Calculated properties

* C16H6O8Zn2 (space group C2/c), (001) surface, ending in 2 H over Zn: r2SCAN+rVV10 surface relaxation Δz of the outer H atoms (relative to the slab center, outward positive) 0.06 Å
* kesterite-type SnZnCu₂Se₄: r2SCAN + SOC (remark: The undoped crystal's own electrons and holes change the coefficient by 10 μV/K or more up to 10¹⁹ per cm³ at 300 K, up to 10²⁰ at 600 K and up to 10²⁰ at 900 K, and the second set's often at heavier doping and lower temperature too. Those values, of which some even have their sign reversed, hang on the gap, and on giving electrons and holes the same relaxation time. r2SCAN usually makes a gap too narrow. HSE06 gives these bands a gap of 0.75 eV) undoped Seebeck coefficient at 300 K -94 μV K⁻¹, undoped Seebeck coefficient at 600 K -78 μV K⁻¹, undoped Seebeck coefficient at 900 K -74 μV K⁻¹
* PbAgCl₃ (space group Cm): r2SCAN + SOC SOC-induced valence-band spin splitting 28 meV, spin-splitting energy ΔE (CB) 340 meV
* In₂CeTlCl₆ (space group R3): r2SCAN+U Ce magnetic moment 0.99 Bohr magnetons
* Cu2AuF6 (space group C2/c): r2SCAN+U net spin moment 0.00 μ_B/atom
* CaSb (112̄0) (space group R3m), 4.8 Å thick film: DFT (PBEsol) surface electron affinity 3.32 eV
* YCuSnSe3 (space group P21/m): r2SCAN shifted to the HSE06 gap refractive index extrapolated to infinite wavelength 2.96, optical dielectric constant 8.78, n(589 nm) 3.37, Δn(λ → ∞) 0.061, birefringence at 589 nm 0.089, direct optical absorption onset E_onset at 1 μm⁻¹ 2.36 eV
* ordered Hf₀.₅Ti₀.₅S₁.₅Se₀.₅ (space group Cm): rVV10 (remark: doubtful: it relaxed to a cell whose proportions differ from the given one's by over 8%) lowest zone-center optical phonon frequency (negative if imaginary) 26.65 cm-1
* Al₃Ba₃N₅ (space group P1̄): r2SCAN meta-GGA bulk modulus B0 102 GPa
* ScEr₃K₄O₈ (space group R3̄m), point defect Zr_Sc, in the growth environment that most promotes this defect: r2SCAN with HSE06 band edges (remark: further charges may be stable) formation energy at the VBM for charge state +1 -3.98 eV, formation energy at the VBM for charge state 0 0.65 eV
* AuSn(101̄1) (P6₃/mmc)/NbAs(001) (I4₁md) junction, coincidence cell 3: r2SCAN+rVV10 closest atomic contact across the interface 2.82 Å
* Pt₂MgSc (space group P4/mmm): r2SCAN meta-GGA Mg quadrupolar coupling constant CQ (absolute value) 2.27 MHz, position of the highest-frequency peak in the magnesium NQR spectrum 0.681 MHz
* TaSrCsS₄ (space group P2₁/m): r2SCAN+rVV10 principal component of the electric field gradient at the cesium site 3.97 ×10²¹ V/m², Cs-site field-gradient asymmetry parameter 0.51, Cs quadrupolar coupling constant CQ (absolute value) 0.329 MHz, position of the highest-frequency peak in the cesium NQR spectrum 0.069 MHz, principal component of the electric field gradient at the strontium site 4.04 ×10²¹ V/m², Sr-site field-gradient asymmetry parameter 0.42
* AlZn₂Ta (space group P4/mmm): r2SCAN meta-GGA lowest zone-center optical phonon frequency (negative if imaginary) 147.6 cm-1
* NiCdRb₂F₆ (space group Fm3̄m): LDA+U (remark: not the ground state) largest single-site spin moment (m_max) 1.769 Bohr magnetons
* NH4Sm(C2O4)(SO4)·H2O (space group P21/c): r2SCAN+rVV10 (remark: 4f levels left out) energy above the ground-state hull 13 meV per atom, mass per unit volume 3.20 g cm⁻³